Computed values

- high quartz (silicon(IV) oxide): r2SCAN volume of the conventional unit cell (9 atoms) 123.0 Å³
- HfMnRhGe (#216): PBEsol unit cell volume (Z = 4) 226.8 Å³
- ZnAlPS (#160): r2SCANh unit-cell volume (hexagonal axes, Z = 3) 240.1 Å³
- langbeinite sulfate of potash magnesia: r2SCAN cell volume V (76 atoms) 978.1 Å³
- Cu2PbTiO4 (I-4m2): PBE unit-cell volume (Z = 2) 211.9 Å³, volume per atom 13.24 Å³
- SrCuAs (#194): r2SCAN unit-cell volume (6 atoms) 133.8 Å³, volume per atom 22.30 Å³
- Pb3SnTi2O9 (P4mm): PBE cell volume V (15 atoms) 217.1 Å³
- CaCdO2 (#123): PBEsol unit cell volume 52.69 Å³, number of atoms in the cell 4
- Ti4C2BiSb (#187): r2SCAN unit cell volume 123.3 Å³, number of formula units Z 1
- half-Heusler LuPtBi (F-43m): LDA unit cell volume 276.4 Å³, number of atoms in the cell 12
- chromium gallium carbide (#194): HSE06 unit-cell volume (Z = 2) 99.84 Å³, volume per atom 12.48 Å³
- As (Pm-3m): PBE conventional cell volume 20.43 Å³, number of atoms in the cell 1
- YAgBi2S5 (#12): HSE06 unit cell volume 872.6 Å³, number of atoms in the cell 36, volume per atom 24.24 Å³
- Cu5ZnP2BiAs (#38): PBE unit cell volume 338.1 Å³, number of formula units Z 2
- Th3IrSe2 (C2/m): r2SCAN unit cell volume (24 atoms) 660.5 Å³
- PbCdSe2 (P-6m2): rev-vdW-DF2 volume of the unit cell (Z = 2) 278.7 Å³, volume per atom 34.84 Å³
- AlGaP2 (#8): PET-MAD-S 1.6 (machine-learned potential) unit cell volume 498.2 Å³, number of formula units Z 6
- SmRuSi (#129): r2SCAN unit cell volume (Z = 2) 120.2 Å³
- InGaAsSb (#119): PET-OMat-S (machine-learned potential) cell volume 957.5 Å³, number of formula units Z 8
- Na2MgThS4 (P2/m): r2SCAN unit cell volume 180.5 Å³, number of formula units Z 1
- Cu3Au-type MnZn3: r2SCAN volume of the unit cell 55.28 Å³, number of formula units Z 1
- Fr2TlLaI6 (#225): r2SCAN+rVV10 cell volume (40 atoms) 2116 Å³
- 3R-tantalum disulphide: optB88-vdW conventional cell volume (hexagonal axes, Z = 3) 176.0 Å³
- DyMn3CoC (P6/mmm): PBE cell volume 154.7 Å³, number of atoms in the cell 12, volume per atom 12.89 Å³
- V2MoSi2 (#127): BEEF-vdW volume of the conventional unit cell (Z = 2) 135.9 Å³
- CdHgZnTe3 (#44): PBE unit cell volume (Z = 2) 408.6 Å³, volume per atom 34.05 Å³
- AgAsSSe (#11): PBEsol unit cell volume (Z = 2) 154.8 Å³
- MgMnZn2N (#123): LAK (remark: not the ground state; doubtful) cell volume V (Z = 1) 76.08 Å³, volume per atom 15.22 Å³
- C15 ScCo2: BLYP volume of the unit cell 338.4 Å³, number of atoms in the cell 24
- zinc orthosilicate (#164): PBEsol volume of the unit cell (14 atoms) 148.6 Å³
- Ta4N3 (#139): HSE06 cell volume (Z = 2) 163.2 Å³
- TaNb4 (#2): BEEF-vdW cell volume (5 atoms) 91.20 Å³